{"compound": "tetragonal LiBaBi₂Br", "space_group": "#129", "method": "r2SCAN+rVV10", "net magnetization [Bohr magnetons per atom]": 0.0}